orthorhombic La5Ga2Bi2 (#64) by r²SCAN+rVV10 → DOS at E_F 0.54 per eV per atom
trigonal SrPtTeO6 (#149) by r²SCAN → energy above the ground-state hull 0.0 meV per atom, atomisation energy per atom 4.55 eV/atom, calculated density 6.56 g/cm3, E_form (SOC) -1.576 eV/atom